Within r2SCAN-L, Br substituting for S in V5S4 (space group I4/m) (1 in 12) is found to have a density of states within about 0.4 eV of the Fermi energy of 0.681 states/eV per atom.
TaZn (space group P4/nmm) was studied in DFT-PBEsol, where its E$_{form}$ equals 0.18 eV per atom.
TiV$_{3}$O$_{9}$ (space group Cc) was studied in r2SCAN+U (remark: the magnetic order is undecided), where its largest site-resolved magnetic moment equals 0.57 μB, its μ_0M_s equals 0.06 T and its energy change from FM to the most stable non-FM ordering equals 1 meV per magnetic atom.
luzonite-type Ga$_{0.75}$Al$_{0.25}$As was studied in DFT-r2SCAN, where its one-dimensional rms displacement of Ga atoms at 298 K equals 0.092 angstrom, its one-dimensional rms displacement of Al atoms at 298 K equals 0.090 angstrom and its one-dimensional rms displacement of As atoms at 298 K equals 0.084 angstrom.
Within vdW-DF3-opt2, BaGa2Te4 (space group Cccm) is found to have an atomic volume of 34.7 A^3/atom.
Within evGW0@r2SCAN, CsNa$_{2}$TaSe$_{3}$O (space group Cm) (at p = 2 GPa) is found to have a computed smallest valence-to-conduction band gap at the same k-point of 4.823 eV.
A neutral Ba vacancy (site 1 of 2) in Ba2RuAlO6 (space group R-3m) (40-atom cell, from the pure elements) was studied in MACE-MPA-0 (machine-learned potential) (remark: not the ground state), where its defect formation enthalpy ΔH$_{f}$ equals 6.80 eV.
Within HSE06 with spin–orbit coupling, holes in Ag$_{3}$SbSe$_{2}$S$_{2}$ (space group C2) is found to have a Seebeck coefficient (1e+18 cm⁻³ doping, 900 K) of 675 μV K⁻¹, a Seebeck coefficient (1e+19 cm⁻³ doping, 900 K) of 494 μV K⁻¹, a Seebeck coefficient (1e+20 cm⁻³ doping, 900 K) of 306 μV K⁻¹ and a Seebeck coefficient (1e+21 cm⁻³ doping, 900 K) of 153 μV K⁻¹.
aluminum monotelluride (space group C2/m) (calculated at 600 K) was studied in r2SCAN+rVV10, where its third-order force as a percentage of the second-order force for classical thermal displacements equals 25, its percentage contribution of four-phonon processes to the scattering of heat-carrying phonons equals 16 and its percentage contribution of tunneling to thermal conductivity equals 3.
Within DFT-HSE06, substitutional La on the Ba site in Ba$_{2}$TiSnO$_{6}$ (space group Fm$\bar{3}$m) (remark: further charges may be stable) is found to have an E(+/0) - E$_{VBM}$ of 3.81 eV and an E$_{CBM}$ - E(+/0) of 0.68 eV.
Ag at an interstitial site in 2H-silicon carbide was studied in r2SCAN, against HSE06's band edges, where its donor ionization energy ΔE$_{D}$ from the conduction band edge equals 0.79 eV, its acceptor ionisation energy (E$_{A}$ − E$_{V}$) equals 2.68 eV and its deepest defect energy level (above the VBM or below the CBM, whichever is closer) equals 0.79 eV.
Within DFT-r2SCAN, magnesium selenate (space group Pnma) is found to have a shear elastic modulus of 43 GPa and a modulus of elasticity of 106 GPa.